DFT results

Sc2Mg3Zr3 intermetallic (Amm2)
functional: DFT (r2SCAN)
average Sc Bader charge: 1.02 e
average Mg Bader charge: 0.98 e
average Zr Bader charge: -1.66 e

iron orthotantalate (FeTaO4) (P2/c)
functional: r²SCAN+U
average Fe Bader charge: 2.00 e
average Ta Bader charge: 3.02 e
average O Bader charge: -1.26 e

Ag3InTiTe4 (silver indium titanium telluride) (P-43m)
functional: r²SCAN+rVV10
average Ag Bader charge: 0.11 e
average In Bader charge: 0.61 e
average Ti Bader charge: 1.43 e
average Te Bader charge: -0.59 e

SrCu2Si2 (strontium copper silicide) (I4/mmm)
functional: DFT (r2SCAN)
average Sr Bader charge: 1.35 e
average Cu Bader charge: -0.24 e
average Si Bader charge: -0.43 e